RhTi2W2 (I4/mmm) / r2SCAN meta-GGA / unscreened Drude plasma energy: 3.97 eV / minimum unscreened ħω_p over polarizations: 2.42 eV / lowest volume plasmon energy Ep: 14.02 eV / total solar absorptance of an opaque surface: 38 % / luminous transmittance of a 10 nm thick film: 15 % / hyperbolic bandwidth: 0.00 eV
Ga12HfY3 (P4/mmm) / r2SCAN meta-GGA / unscreened Drude plasma energy: 5.72 eV / minimum unscreened ħω_p over polarizations: 5.33 eV / lowest volume plasmon energy Ep: 14.31 eV / −Re(ε)/Im(ε) at a wavelength of 633 nm: 0.39 / total solar absorptance of an opaque surface: 28 % / luminous transmittance of a 10 nm thick film: 13 %
In6Mg5Pd (Immm) / r2SCAN meta-GGA / unscreened Drude plasma energy: 7.46 eV / minimum unscreened ħω_p over polarizations: 7.21 eV / lowest volume plasmon energy Ep: 11.69 eV / −Re(ε)/Im(ε) at a wavelength of 633 nm: 0.92 / total solar absorptance of an opaque surface: 19 % / luminous transmittance of a 10 nm thick film: 16 %
Y2RhIn3 (Pmm2) / r2SCAN meta-GGA / unscreened Drude plasma energy: 3.96 eV / minimum unscreened ħω_p over polarizations: 2.35 eV / lowest volume plasmon energy Ep: 12.25 eV / −Re(ε)/Im(ε) at a wavelength of 633 nm: 0.08 / total solar absorptance of an opaque surface: 42 % / luminous transmittance of a 10 nm thick film: 28 %
Mg4Pd7Si6 (Im-3m) / r2SCAN meta-GGA / unscreened Drude plasma energy: 2.53 eV / lowest volume plasmon energy Ep: 17.94 eV / −Re(ε)/Im(ε) at a wavelength of 633 nm: 0.35 / total solar absorptance of an opaque surface: 37 % / luminous transmittance of a 10 nm thick film: 19 % / mean imaginary part of the interband dielectric function from 800 to 2500 nm: 43
Pt8Zn2As (P4/mmm) / r2SCAN meta-GGA / unscreened Drude plasma energy: 4.65 eV / minimum unscreened ħω_p over polarizations: 4.38 eV / lowest volume plasmon energy Ep: 23.48 eV / −Re(ε)/Im(ε) at a wavelength of 633 nm: 0.35 / total solar absorptance of an opaque surface: 33 % / luminous transmittance of a 10 nm thick film: 14 %
Y2Ni2Sn (P4/mbm) / r2SCAN meta-GGA / unscreened Drude plasma energy: 3.93 eV / minimum unscreened ħω_p over polarizations: 3.07 eV / lowest volume plasmon energy Ep: 14.50 eV / −Re(ε)/Im(ε) at a wavelength of 633 nm: 0.18 / total solar absorptance of an opaque surface: 41 % / luminous transmittance of a 10 nm thick film: 26 %
PrAgPb (P63mc) / r2SCAN meta-GGA / unscreened Drude plasma energy: 1.58 eV / minimum unscreened ħω_p over polarizations: 1.11 eV / lowest volume plasmon energy Ep: 10.84 eV / total solar absorptance of an opaque surface: 47 % / luminous transmittance of a 10 nm thick film: 21 % / hyperbolic bandwidth: 0.00 eV